DFT results

GaRh2La4 (No. 9) | DFT-r2SCAN | density of states at the Fermi level 0.82 per eV per atom
In4Ni4Ba3 (No. 217) | DFT-r2SCAN | density of states at the Fermi level 0.65 per eV per atom
Ni2PaH6 (No. 191) | DFT-r2SCAN | density of states at the Fermi level 0.22 per eV per atom
Al2Fe9Nb (No. 123) | DFT-r2SCAN | density of states at the Fermi level 0.40 per eV per atom